Ca2ZrVO6 (space group P21/c) was studied in r2SCAN+U, where its second-order elastic constant C11 equals 282 GPa, its second-order elastic constant C12 equals 145 GPa, its second-order elastic constant C13 equals 98.5 GPa, its second-order elastic constant C22 equals 302 GPa, its second-order elastic constant C23 equals 101 GPa and its second-order elastic constant C33 equals 319 GPa.
GeNb₂O₆ (space group R3) was studied in r2SCAN meta-GGA, where its second-order elastic constant C15 equals 1.5 GPa.
Within r2SCAN meta-GGA, Ca2Rh5AlB2 (space group P4/mbm) is found to have a second-order elastic constant C11 of 259 GPa, a second-order elastic constant C12 of 136 GPa, a second-order elastic constant C13 of 91.1 GPa, a second-order elastic constant C33 of 333 GPa, a second-order elastic constant C44 of 78.9 GPa and a second-order elastic constant C66 of 86.8 GPa.
MnNaKO₂ (space group Cccm) was studied in r2SCAN+U, where its second-order elastic constant C44 equals 34.9 GPa, its second-order elastic constant C55 equals 28.4 GPa and its second-order elastic constant C66 equals 30.0 GPa.
Within r2SCAN+rVV10, SnBS₃ (space group P2₁/c) is found to have a second-order elastic constant C44 of 7.1 GPa, a second-order elastic constant C55 of 22.2 GPa, a second-order elastic constant C66 of 10.7 GPa, a second-order elastic constant C15 of 12.4 GPa, a second-order elastic constant C25 of -1.1 GPa and a second-order elastic constant C35 of 10.3 GPa.
Sr₃Ba₂As₄ (space group P2₁/c) was studied in r2SCAN+rVV10, where its second-order elastic constant C44 equals 27.9 GPa, its second-order elastic constant C55 equals 27.5 GPa, its second-order elastic constant C66 equals 24.5 GPa, its second-order elastic constant C15 equals 5.8 GPa, its second-order elastic constant C25 equals 1.7 GPa and its second-order elastic constant C35 equals 0.3 GPa.
KTe₃O₆F (space group R3̄) was studied in r2SCAN meta-GGA, where its second-order elastic constant C11 equals 92.7 GPa, its second-order elastic constant C12 equals 38.1 GPa, its second-order elastic constant C13 equals 18.3 GPa, its second-order elastic constant C33 equals 30.8 GPa, its second-order elastic constant C44 equals 9.8 GPa and its second-order elastic constant C14 equals 2.3 GPa.
Sn₂InMg₃ (space group Cmmm) was studied in r2SCAN meta-GGA, where its second-order elastic constant C11 equals 62.2 GPa, its second-order elastic constant C12 equals 48.8 GPa, its second-order elastic constant C13 equals 34.5 GPa, its second-order elastic constant C22 equals 63.6 GPa, its second-order elastic constant C23 equals 33.6 GPa and its second-order elastic constant C33 equals 88.3 GPa.
Within r2SCAN+rVV10, Sn2Se2S (space group Cmc21) (remark: elastically unstable) is found to have a second-order elastic constant C44 of -4.8 GPa, a second-order elastic constant C55 of 10.4 GPa and a second-order elastic constant C66 of 25.8 GPa.
Within r2SCAN meta-GGA, IrRhNi (space group C2/m) is found to have a second-order elastic constant C11 of 485 GPa, a second-order elastic constant C12 of 212 GPa, a second-order elastic constant C13 of 145 GPa, a second-order elastic constant C22 of 414 GPa, a second-order elastic constant C23 of 196 GPa and a second-order elastic constant C33 of 416 GPa.
PtEuSi (space group P2₁3) was studied in r2SCAN meta-GGA, where its second-order elastic constant C11 equals 118 GPa, its second-order elastic constant C12 equals 80.2 GPa and its second-order elastic constant C44 equals 35.4 GPa.
W₂PuNaO₈ (space group I4̄) was studied in r2SCAN meta-GGA, where its second-order elastic constant C11 equals 136 GPa, its second-order elastic constant C12 equals 62.1 GPa, its second-order elastic constant C13 equals 42.4 GPa, its second-order elastic constant C33 equals 121 GPa, its second-order elastic constant C44 equals 22.7 GPa and its second-order elastic constant C66 equals 34.3 GPa.